Computed values

La₂YScS₆ in P2₁/c / r2SCAN / phonon entropy at 50 K: 35 J/(mol K) / phonon entropy at 100 K: 105 J/(mol K) / phonon entropy at 200 K: 231 J/(mol K) / phonon entropy at 298 K: 319 J/(mol K) / phonon entropy at 600 K: 486 J/(mol K) / phonon entropy at 1000 K: 612 J/(mol K)
Mg₃HfZr₂N₆ in C2/m / r2SCAN / phonon entropy at 50 K: 8 J/(mol K) / phonon entropy at 100 K: 40 J/(mol K) / phonon entropy at 200 K: 126 J/(mol K) / phonon entropy at 298 K: 208 J/(mol K) / phonon entropy at 600 K: 386 J/(mol K) / phonon entropy at 1000 K: 533 J/(mol K)
MnP-type rhodium silicide (RhSi) / r2SCAN / phonon entropy at 50 K: 2.6 J/(mol K) / phonon entropy at 100 K: 12.0 J/(mol K) / phonon entropy at 200 K: 32.6 J/(mol K) / phonon entropy at 298 K: 49.0 J/(mol K) / phonon entropy at 600 K: 81.4 J/(mol K) / phonon entropy at 1000 K: 106.2 J/(mol K)
CdSnSbP in Cc / r2SCAN+rVV10 / phonon entropy at 50 K: 28.4 J/(mol K) / phonon entropy at 100 K: 64.8 J/(mol K) / phonon entropy at 200 K: 118.8 J/(mol K) / phonon entropy at 298 K: 155.2 J/(mol K) / phonon entropy at 600 K: 222.8 J/(mol K) / phonon entropy at 1000 K: 273.2 J/(mol K)
ZnMoTeO₆ in P2₁2₁2 / r2SCAN+rVV10 / phonon entropy at 50 K: 17.1 J/(mol K) / phonon entropy at 100 K: 56.7 J/(mol K) / phonon entropy at 200 K: 135.0 J/(mol K) / phonon entropy at 298 K: 198.0 J/(mol K) / phonon entropy at 600 K: 331.2 J/(mol K) / phonon entropy at 1000 K: 440.1 J/(mol K)
ScCo₃C in Pm3̄m / r2SCAN / phonon entropy at 50 K: 6.0 J/(mol K) / phonon entropy at 100 K: 30.5 J/(mol K) / phonon entropy at 200 K: 82.0 J/(mol K) / phonon entropy at 298 K: 121.0 J/(mol K) / phonon entropy at 600 K: 200.0 J/(mol K) / phonon entropy at 1000 K: 261.5 J/(mol K)
CaY₂O₄ in Fd3̄m / r2SCAN / phonon entropy at 50 K: 7.0 J/(mol K) / phonon entropy at 100 K: 30.8 J/(mol K) / phonon entropy at 200 K: 91.0 J/(mol K) / phonon entropy at 298 K: 143.5 J/(mol K) / phonon entropy at 600 K: 252.7 J/(mol K) / phonon entropy at 1000 K: 338.8 J/(mol K)
hexagonal NiSe in P63/mmc / r2SCAN / phonon entropy at 50 K: 5.6 J/(mol K) / phonon entropy at 100 K: 22.2 J/(mol K) / phonon entropy at 200 K: 50.0 J/(mol K) / phonon entropy at 298 K: 68.4 J/(mol K) / phonon entropy at 600 K: 102.4 J/(mol K) / phonon entropy at 1000 K: 127.6 J/(mol K); vs experiment: NiSe (phase not stated): standard entropy = 75.2 J/(mol K) (298 K)
ZnV₃O₈ in Iba2 / r2SCAN+U / phonon entropy at 50 K: 12 J/(mol K) / phonon entropy at 100 K: 50 J/(mol K) / phonon entropy at 200 K: 142 J/(mol K) / phonon entropy at 298 K: 220 J/(mol K) / phonon entropy at 600 K: 392 J/(mol K) / phonon entropy at 1000 K: 535 J/(mol K)
CsIn₃ in I4̄m2 / r2SCAN / phonon entropy at 50 K: 53.2 J/(mol K) / phonon entropy at 100 K: 106.8 J/(mol K) / phonon entropy at 200 K: 171.2 J/(mol K) / phonon entropy at 298 K: 210.0 J/(mol K) / phonon entropy at 600 K: 279.2 J/(mol K) / phonon entropy at 1000 K: 330.0 J/(mol K)
Zn₃In₂Te₆ in R3 / r2SCAN+rVV10 / phonon entropy at 50 K: 89 J/(mol K) / phonon entropy at 100 K: 209 J/(mol K) / phonon entropy at 200 K: 374 J/(mol K) / phonon entropy at 298 K: 478 J/(mol K) / phonon entropy at 600 K: 668 J/(mol K) / phonon entropy at 1000 K: 806 J/(mol K)
Ca₆Cu₂Sn₇ in C2/m / r2SCAN / phonon entropy at 50 K: 81 J/(mol K) / phonon entropy at 100 K: 236 J/(mol K) / phonon entropy at 200 K: 459 J/(mol K) / phonon entropy at 298 K: 600 J/(mol K) / phonon entropy at 600 K: 858 J/(mol K) / phonon entropy at 1000 K: 1047 J/(mol K)
ilmenite-type cadmium metagermanate (CdGeO3) / r2SCAN / phonon entropy at 50 K: 7.0 J/(mol K) / phonon entropy at 100 K: 25.0 J/(mol K) / phonon entropy at 200 K: 63.0 J/(mol K) / phonon entropy at 298 K: 97.0 J/(mol K) / phonon entropy at 600 K: 171.0 J/(mol K) / phonon entropy at 1000 K: 232.0 J/(mol K)
LaMoN₃ in R3c / r2SCAN / phonon entropy at 50 K: 9.0 J/(mol K) / phonon entropy at 100 K: 30.5 J/(mol K) / phonon entropy at 200 K: 72.5 J/(mol K) / phonon entropy at 298 K: 107.0 J/(mol K) / phonon entropy at 600 K: 182.0 J/(mol K) / phonon entropy at 1000 K: 242.5 J/(mol K)
Sr₃GaP₃ in Cmce / r2SCAN+rVV10 / phonon entropy at 50 K: 25.2 J/(mol K) / phonon entropy at 100 K: 81.9 J/(mol K) / phonon entropy at 200 K: 174.3 J/(mol K) / phonon entropy at 298 K: 238.0 J/(mol K) / phonon entropy at 600 K: 355.6 J/(mol K) / phonon entropy at 1000 K: 443.8 J/(mol K)
Sr₂LaCu₂GaO₇ in Ima2 / r2SCAN / phonon entropy at 50 K: 22 J/(mol K) / phonon entropy at 100 K: 83 J/(mol K) / phonon entropy at 200 K: 209 J/(mol K) / phonon entropy at 298 K: 309 J/(mol K) / phonon entropy at 600 K: 515 J/(mol K) / phonon entropy at 1000 K: 675 J/(mol K)